| Formula | Symmetry | Case | Functional | Remark | Result |
|---|---|---|---|---|---|
| TaS₄ (tantalum sulfide) | C2/c | (111̄) surface, terminated by 3 S over S, from the bulk band edges | DFT-HSE06 | - | surface electron affinity (EA) 3.45 eV |
| SrYAgTe₃ (strontium yttrium silver telluride) | Cmcm | (010) surface, terminated by Sr over 2 Te, from the bulk band edges | DFT-HSE06 | - | surface electron affinity (EA) 2.21 eV |
| CsHg₂GaSe₄ (cesium mercury gallium selenide) | - | film with its surfaces parallel to the (001) planes, about 9 Å thick (on the ordered crystal's own axes), with Cd for the outermost Hg | vdW-DF3-opt2 | - | electron affinity (EA) 4.13 eV |
| L21 Ru₂TiSn | - | (110) surface, terminated by Ru₂TiSn over Ru₂TiSn, from the bulk band edges | DFT-r2SCAN | - | surface electron affinity (EA) 3.71 eV |
| SrPdWO₆ (strontium palladium tungsten oxide) | P312 | (112̄0) surface, terminated by O over O, from the bulk band edges | DFT-HSE06 | - | surface electron affinity (EA) 4.79 eV |
| TlHClBr | Cm | (010) surface, 7.5 Å film | HLE17 | - | surface electron affinity (EA) 3.08 eV |
| Cu₂SiSe₃ | Cmc2₁ | (010) surface, terminated by Cu₂SiSe₃ over Cu₂SiSe₃, from the bulk band edges | DFT-HSE06 | - | surface electron affinity (EA) 3.99 eV |
| thoreaulite (SnTa₂O₆) | - | (100) surface, terminated by a half-occupied layer of Sn over O, from the bulk band edges | DFT-r2SCAN | - | surface electron affinity (EA) 2.80 eV |
| BaC₂O₄ | P1̄ | (012) surface, terminated by 2 O over O, from the bulk band edges | DFT-HSE06 | - | surface electron affinity (EA) 2.50 eV |
| Nd(NH₂SO₃)₃·2H₂O | P1̄ | (010) surface, terminated by 3 H over NH₂O, O, N, O, H, HSO, O, S, O and NHSO, from the bulk band edges | r²SCAN+rVV10 | 4f levels left out | surface electron affinity (EA) 1.06 eV |
| Na₂Ni(SeO₄)₂·2H₂O | P1̄ | (011̄) surface, terminated by Na over H, from the bulk band edges | r²SCAN+U | - | surface electron affinity (EA) 2.33 eV |
| Sr3MoO6 | R-3 | (21-34) surface, ending in Sr over SrO6, Sr and 2 Mo, from the bulk band edges | DFT-HSE06 | - | surface electron affinity (EA) 1.80 eV |
| Cu₂InAlS₄ (copper indium aluminum sulfide) | I4̄ | (102) surface, terminated by S over Cu₂InAlS₃, from the bulk band edges | DFT-HSE06 | - | surface electron affinity (EA) 4.10 eV |
| La₂CrO₆ (lanthanum chromium oxide) | C2/c | (001) surface, 16.0 Å film | DFT-HSE06 | - | surface electron affinity (EA) 2.67 eV |
| V₂TiO₅ (vanadium titanium oxide) | Cmcm | (010) surface, 9.6 Å film | DFT-r2SCAN | - | surface electron affinity (EA) 4.20 eV |
| intermetallic TmNiBi | F4̄3m | (111) surface, terminated by Tm over Ni, from the bulk band edges | DFT-HSE06 | 4f levels left out | surface electron affinity (EA) 2.97 eV |
| ZnSO4·H2O | C2/c | (011) surface, ending in O over 2 O, from the bulk band edges | DFT-r2SCAN | - | surface electron affinity (EA) 2.81 eV |
| skutterudite IrP₃ | - | (310) surface, terminated by P over 2 P, 2 P (out of 3 P) and 2 Ir, from the bulk band edges | DFT-HSE06 | - | surface electron affinity (EA) 3.98 eV |
| BaSrCa2Se4 | P2/m | (31-1) surface, ending in BaSrCa2Se4 over BaSrCa2Se4, from the bulk band edges | r²SCAN+rVV10 | - | surface electron affinity (EA) 2.49 eV |
| α-PbO | P4/nmm | (001) surface, ending in Pb over 2 O, from the bulk band edges | DFT-HSE06 | - | surface electron affinity (EA) 2.58 eV |
| cubic perovskite CsSrF₃ | - | (210) surface, terminated by CsF over SrF₂, from the bulk band edges | DFT-HSE06 | - | surface electron affinity (EA) -0.50 eV |
| ordered MgTe₀.₈Se₀.₂ | P3m1 | (112̄0) surface, terminated by Mg₅Te₄Se over Mg₅Te₄Se, from the bulk band edges | r²SCAN+rVV10 | - | surface electron affinity (EA) 3.56 eV |
| YBiO₂I₂ | - | Se_I center (next to 1 Bi, 4 I, 4 O and 4 Y) in a sheet, 1 in 8 | r²SCAN+D3(BJ) | doubtful | electron affinity (EA) 6.27 eV |
| Ba₄In₆O₁₃ (barium indium oxide) | Iba2 | (100) surface, terminated by a half-occupied layer of O over O, from the bulk band edges | DFT-HSE06 | - | surface electron affinity (EA) 4.32 eV |